Computed values

Task: estimate the G0W0 from HSE06 result for KNa13LaTcSi4O20 in P1, triclinic.
Answer: smallest vertical gap relative to the band gap E_g, both from HSE06-based G₀W₀ 0.00 eV